First-principles data

r²SCAN predicts that Ba₄Ga₃Rh in Pmm2 has a mean Bader charge on barium atoms of 1.07 e, a mean Bader charge on rhodium atoms of -1.48 e and a mean Bader charge on gallium atoms of -0.93 e. r²SCAN predicts that Cs₂O₆Se₂Sr in R3̄m has a V/N of 20 A^3/atom. N12 predicts that NiAs-type palladium monotelluride ((0001) in-plane biaxial strain of +1%, no out-of-plane cell relaxation) (remark: without LO-TO splitting) has a highest-frequency Γ mode without LO–TO splitting of 183 cm⁻¹. r²SCAN gives ScTiRhIr in F-43m a V/N of 16 A^3/atom. r²SCAN+U gives F₆HfNi in R3̄ an average Ni vibrational frequency ω_av of 239 cm⁻¹, an average Hf vibrational frequency ω_av of 165 cm⁻¹ and an average F vibrational frequency ω_av of 301 cm⁻¹. r²SCAN predicts that recoil-free γ-ray resonance absorption by tin-119 in Mn₂SnV in Fm3̄m has a δ_IS (Sn, rel. to CaSnO₃ or SnO₂) of 1.32 mm/s and a ΔE_Q(Sn) of 0.00 mm/s. r²SCAN+rVV10 predicts that FSbSr in P2₁/m has an unscreened intraband plasma energy of 3.21 eV, a minimum unscreened plasma energy over polarizations of 0.53 eV, a lowest plasmon energy of 7.30 eV, a Q_LSP (−ε′/ε″) at 633 nm of 1.7 and a percentage of solar radiation absorbed by an opaque slab of 45 %. r²SCAN+rVV10 shifted to the HSE06 gap gives Na₂PtBr₆ (disodium hexabromoplatinate) in R3̄ a direct optical absorption onset E_onset at 1 μm⁻¹ of 2.93 eV, a computed blueshift of the absorption onset from the bandgap of 0.32 eV, a direct optical absorption onset E_onset at 10 μm⁻¹ of 3.10 eV, an optical absorption coefficient for vertical transitions at a wavelength of 589 nm of 0.00 per μm and an ideal solar cell efficiency for a 0.5 μm thick absorber with direct absorption only of 5.0 %. r²SCAN predicts that Ni₃Pt₂Rh in P4/mmm has a local magnetic moment on Rh of 0.99 μ_B and a local magnetic moment on Pt of 0.36 μ_B. r²SCAN gives the interface between Co₃Cd and amorphous ZrO₂ (remark: a learned potential made the glass) a Φ_m,vac (separated metal slab) of 3.99 eV and a W_sep (unrelaxed) of 0.975 J/m². r²SCAN gives the (221) face of MgRh₂Sn in Fm3̄m a surface energy σ of 1.6 J/m². r²SCAN gives Cu₄PdSi in C2/m a nearest-neighbour Cu–Si distance of 2.39 Å and a nearest-neighbour Pd–Si distance of 2.50 Å. BEEF-vdW predicts that Sc3In2AgSe8 in R3m has a V/N of 27 A^3/atom. r²SCAN gives AlAs₃Ca₃ in Pnma (at T = 300 K) a cutoff frequency for 50% of the phonon heat transport of 57 cm⁻¹ and a cutoff frequency for 90% of the phonon heat transport of 133 cm⁻¹. r²SCAN predicts that HfNb4O8 in P63/mmc has a V/N of 12 A^3/atom. r²SCAN + SOC gives Cu3AsS4 in Pmn21 a valence-band spin splitting of 2 meV, a VB spin-splitting coefficient α of 0.15 eV Å, a CB spin splitting of 0.00 meV and a spin-splitting parameter α of the conduction band of 0.17 eV Å. HSE06 + SOC predicts that AgBiOS in P4/nmm has an intrinsic carrier concentration n_i at T = 600 K of 1e+15 cm⁻³ and an intrinsic carrier concentration n_i at T = 900 K of 8.1e+16 cm⁻³. r²SCAN+U+rVV10 predicts that CsI₆PuV in P312 has an energy above the convex hull of 62 meV atom⁻¹, a calculated density of 4.56 g/cc and a spin-orbit-corrected formation energy per atom of -1.215 eV/atom. r²SCAN predicts that BiFO₄S in C2/m has an average Bi vibrational frequency ω_av of 99 cm⁻¹, an average S vibrational frequency ω_av of 678 cm⁻¹, an average O vibrational frequency ω_av of 479 cm⁻¹ and an average F vibrational frequency ω_av of 262 cm⁻¹. HSE12 gives Al₃Cu₂ in P3̄m1 (uniaxial strain ε = +1.6% along [11̄00]) a computed bandgap energy of 0.0 eV. r²SCAN predicts that Al₄Ba₃ in Immm has a μ_0M of 0.033 T and a spin polarization P at the Fermi energy of 3 %. HSE06 predicts that BrI₂OTa in C2/m has a computed bandgap energy of 2.0 eV. r²SCAN + SOC gives n-type carriers in BaNaO₇ScSi₂ in P2₁/m a thermoelectric power (TEP) at 300 K with doping of 1e+18 per cubic centimetre of -420 uV/K, a thermoelectric power (TEP) at 300 K with doping of 1e+19 per cubic centimetre of -229 uV/K, a thermoelectric power (TEP) at 300 K with doping of 1e+20 per cubic centimetre of -76 uV/K and a thermoelectric power (TEP) at 300 K with doping of 1e+21 per cubic centimetre of -52 uV/K. r²SCAN-L gives GeTi in P2₁3 a formation energy per atom of -0.4 eV/atom.